First-principles data

## Al$_4$PAs$_2$Sb in P-4m2, #115
MS1 results
average volume per atom: 24.1 Å^3/atom

## C$_6$H$_6$NO$_5$P in Fdd2, #43
r2SCAN+rVV10 results
electron effective mass m*: 6.70 m₀

## Ag$_2$Mg(CO$_3$)$_2$ in C2/m, #12
r2SCAN shifted to the HSE06 gap results
direct absorption onset at α = 1 μm⁻¹: 4.00 eV
calculated onset energy in excess of the band gap E$_g$: 0.97 eV
direct absorption onset at α = 10 μm⁻¹: 6.22 eV
α at 589 nm (direct transitions only): 0.00 per μm
theoretical maximum power conversion efficiency of a 0.5 μm thick solar cell from direct absorption: 0.3 %

## CaSnP in P4/nmm, #129
r2SCAN+rVV10 results
formation energy from the elements: -0.87 eV per atom

## HgGeSe in P3m1, #156
r2SCAN+rVV10 results
E_above_hull: 97 meV per atom
cohesive energy E$_c$: 2.57 eV per atom
density: 7.14 g cm⁻³
formation energy with SOC: -0.048 eV per atom

## Pt$_3$RhTe$_8$ in R-3m, #166
r2SCAN+rVV10 results
DOS at E$_F$ with SOC: 0.26 per eV per atom

## C$_{18}$H$_{20}$CuN$_6$O$_8$ in P-1, #2
r2SCAN+rVV10 results
ratio of bulk to shear moduli (K/G): 2.33
v$_l$: 4.81 km/s
shear wave velocity: 2.51 km/s
mean sound speed: 2.81 km/s
characteristic Debye temperature Θ: 406 K
minimal lattice thermal conductivity (k$_{min}$): 1.3 W/m-K

## CaInSnBi in Pmmm, #47
r2SCAN+rVV10 results
shear modulus of elasticity: 12.9 GPa
tensile modulus: 35.4 GPa
Poisson's ratio ν: 0.37
density: 7.28 g cm⁻³
bulk modulus −V(∂P/∂V): 45.9 GPa
universal anisotropic index: 0.99

## Ti$_2$CrH$_2$ in I4/mmm, #139
HSE06 results
calculated bandgap: 0.00 eV

## SrMgSi in Pnma, #62, single Mg ↔ Sr site swap, charge: 0
r²SCAN results
formation energy of a close antisite pair: 1.69 eV

## LaRhP in P213
r²SCAN results
plasma energy: 1.59 eV
rms Fermi velocity ⟨v_F²⟩^(1/2): 2.13 ×10⁵ m/s
product of electrical resistivity ρ and carrier mean free path λ: 46.1 ×10⁻¹⁶ Ω m²

## Na2C2O4N8·3H2O in C2
r²SCAN results
ratio of bulk to shear moduli (K/G): 2.61
v$_l$: 4.39 km/s
shear wave velocity: 2.21 km/s
mean sound speed: 2.48 km/s
characteristic Debye temperature Θ: 338 K
minimal lattice thermal conductivity (k$_{min}$): 1.0 W/m-K